Computed values

* AlAgSiSe4 in I-4: r²SCAN unit-cell volume (14 atoms) 346.6 Å³
* ZnDySi in P-6m2: r²SCAN unit-cell volume (Z = 1) 59.30 Å³
* InYN2 in P4/mmm: PET-OMat-S (machine-learned potential) unit-cell volume (Z = 1) 56.13 Å³
* In2Fr2I3Br in Pm: GGA-PBEsol unit-cell volume 373.6 Å³, number of atoms in the cell 8, volume per atom 46.70 Å³
* ordered ZnS0.6Se0.4 in R3m: PET-OMAD-S (machine-learned potential) unit-cell volume (hexagonal axes, 30 atoms) 613.3 Å³, volume per atom 20.44 Å³
* NaIF6 in R-3: HSE06 unit-cell volume (hexagonal axes, 24 atoms) 472.1 Å³
* SnCd4Te5 in Imm2: PET-OMat-S (machine-learned potential) unit-cell volume 767.6 Å³, number of atoms in the cell 20
* Al6Ag2ZnNb4Si3 in Pmm2: GGA-PBEsol unit-cell volume (Z = 1) 248.0 Å³